First-principles data

## PbSrRb2Cl6 [P21/c]
r²SCAN+rVV10 results
mean Bader effective charge QB of Rb: 0.87 e
mean Bader effective charge QB of Sr: 1.62 e
mean Bader effective charge QB of Pb: 1.34 e
mean Bader effective charge QB of Cl: -0.78 e

## C16H14Cl2N4OZn [P-1]
r²SCAN+rVV10 results
mean Bader effective charge QB of Zn: 1.22 e
mean Bader effective charge QB of C: 0.19 e
mean Bader effective charge QB of O: -1.14 e
mean Bader effective charge QB of N: -0.84 e
mean Bader effective charge QB of Cl: -0.69 e

## Ga4Rh2Mg3 [C2/m]
DFT (r2SCAN) results
mean Bader effective charge QB of Mg: 1.57 e
mean Bader effective charge QB of Rh: -1.70 e
mean Bader effective charge QB of Ga: -0.33 e

## FeTiSi2 [Pbam]
DFT (r2SCAN) results
mean Bader effective charge QB of Ti: 1.35 e
mean Bader effective charge QB of Fe: -0.44 e
mean Bader effective charge QB of Si: -0.46 e

## FeCo4Zn [Cmmm]
DFT (r2SCAN) results
mean Bader effective charge QB of Fe: 0.26 e
mean Bader effective charge QB of Co: -0.09 e
mean Bader effective charge QB of Zn: 0.11 e

## Nb2VW [P4/mmm]
DFT (r2SCAN) results
mean Bader effective charge QB of Nb: 0.36 e
mean Bader effective charge QB of V: 0.34 e
mean Bader effective charge QB of W: -1.06 e

## C12H8CuIN2 [P-1]
r²SCAN+rVV10 results
mean Bader effective charge QB of N: -1.31 e
mean Bader effective charge QB of H: 0.08 e
mean Bader effective charge QB of Cu: 0.54 e
mean Bader effective charge QB of C: 0.17 e
mean Bader effective charge QB of I: -0.50 e

## Ag2TeSe2 [C2/m]
r²SCAN+rVV10 results
mean Bader effective charge QB of Ag: 0.29 e
mean Bader effective charge QB of Te: 0.40 e
mean Bader effective charge QB of Se: -0.49 e

## ZnSrSi [C2/m]
DFT (r2SCAN) results
mean Bader effective charge QB of Sr: 1.31 e
mean Bader effective charge QB of Zn: -0.29 e
mean Bader effective charge QB of Si: -1.01 e

## Ag2Pd3Y [Cmmm]
DFT (r2SCAN) results
mean Bader effective charge QB of Y: 1.74 e
mean Bader effective charge QB of Pd: -0.51 e
mean Bader effective charge QB of Ag: -0.10 e

## Zn3Pt2Hf [P6/mmm]
DFT (r2SCAN) results
mean Bader effective charge QB of Hf: 1.73 e
mean Bader effective charge QB of Pt: -1.23 e
mean Bader effective charge QB of Zn: 0.24 e

## Ru2SrO6 [P63/mcm]
DFT (r2SCAN) results
mean Bader effective charge QB of Sr: 1.71 e
mean Bader effective charge QB of Ru: 2.13 e
mean Bader effective charge QB of O: -0.99 e

## Pt6Ca2Ge3 [P-62m]
DFT (r2SCAN) results
mean Bader effective charge QB of Ca: 1.45 e
mean Bader effective charge QB of Pt: -0.69 e
mean Bader effective charge QB of Ge: 0.42 e

## Ga4RuNi3La2 [P-4m2]
DFT (r2SCAN) results
mean Bader effective charge QB of La: 1.53 e
mean Bader effective charge QB of Ni: -0.63 e
mean Bader effective charge QB of Ru: -0.81 e
mean Bader effective charge QB of Ga: -0.09 e

## Ga3IrLa2 [Fmmm]
DFT (r2SCAN) results
mean Bader effective charge QB of La: 1.52 e
mean Bader effective charge QB of Ir: -1.55 e
mean Bader effective charge QB of Ga: -0.50 e

## Co2HfGa [Fm-3m]
DFT (r2SCAN) results
mean Bader effective charge QB of Co: -0.69 e
mean Bader effective charge QB of Hf: 1.46 e
mean Bader effective charge QB of Ga: -0.08 e

## Sr3Cu4Au2 [C2/m]
DFT (r2SCAN) results
mean Bader effective charge QB of Sr: 1.39 e
mean Bader effective charge QB of Cu: -0.47 e
mean Bader effective charge QB of Au: -1.14 e

## Sn2Zn2Ba [I4/mmm]
DFT (r2SCAN) results
mean Bader effective charge QB of Ba: 1.28 e
mean Bader effective charge QB of Zn: -0.05 e
mean Bader effective charge QB of Sn: -0.58 e

## VMgF4 [Cmmm]
r²SCAN+U results
mean Bader effective charge QB of Mg: 1.80 e
mean Bader effective charge QB of V: 1.63 e
mean Bader effective charge QB of F: -0.86 e

## In3Th [Pm-3m]
DFT (r2SCAN) results
mean Bader effective charge QB of Th: 1.36 e
mean Bader effective charge QB of In: -0.45 e

## MoNb3Ta [P-1]
DFT (r2SCAN) results
mean Bader effective charge QB of Ta: 0.01 e
mean Bader effective charge QB of Nb: 0.22 e
mean Bader effective charge QB of Mo: -0.66 e

## samarium manganite [Pnma]
r²SCAN+U results
mean Bader effective charge QB of Sm: 2.20 e
mean Bader effective charge QB of Mn: 1.79 e
mean Bader effective charge QB of O: -1.33 e

## Rb2BaHgCl6 [P21/c]
r²SCAN+rVV10 results
mean Bader effective charge QB of Rb: 0.87 e
mean Bader effective charge QB of Ba: 1.59 e
mean Bader effective charge QB of Hg: 0.98 e
mean Bader effective charge QB of Cl: -0.72 e

## AuLaO2 [R-3m]
DFT (r2SCAN) results
mean Bader effective charge QB of La: 2.16 e
mean Bader effective charge QB of Au: 0.30 e
mean Bader effective charge QB of O: -1.23 e

## Rh7Ni2Sr3 [R-3m]
DFT (r2SCAN) results
mean Bader effective charge QB of Sr: 1.31 e
mean Bader effective charge QB of Ni: 0.05 e
mean Bader effective charge QB of Rh: -0.58 e

## ScY2Sb2 [P4/mbm]
r²SCAN+rVV10 results
mean Bader effective charge QB of Y: 1.50 e
mean Bader effective charge QB of Sc: 0.92 e
mean Bader effective charge QB of Sb: -1.95 e

## C2H5N3NaO4PS [P-1]
r²SCAN+rVV10 results
mean Bader effective charge QB of S: -1.09 e

## Ta12O29 [C2/m]
DFT (r2SCAN) results
mean Bader effective charge QB of Ta: 2.96 e
mean Bader effective charge QB of O: -1.22 e

## GaMg2As [R-3m]
DFT (r2SCAN) results
mean Bader effective charge QB of Mg: 1.59 e
mean Bader effective charge QB of Ga: -0.71 e
mean Bader effective charge QB of As: -2.47 e

## Nb3TeBr4Cl3 [P3m1]
r²SCAN+rVV10 results
mean Bader effective charge QB of Nb: 1.49 e
mean Bader effective charge QB of Te: -0.39 e
mean Bader effective charge QB of Br: -0.57 e
mean Bader effective charge QB of Cl: -0.59 e

## Ga3Pd12Sb [P4/mmm]
DFT (r2SCAN) results
mean Bader effective charge QB of Pd: -0.23 e
mean Bader effective charge QB of Ga: 0.68 e
mean Bader effective charge QB of Sb: 0.70 e

## EuMgCdTl [F-43m]
DFT (r2SCAN) results
mean Bader effective charge QB of Eu: 1.17 e
mean Bader effective charge QB of Mg: 1.35 e
mean Bader effective charge QB of Cd: -1.06 e
mean Bader effective charge QB of Tl: -1.46 e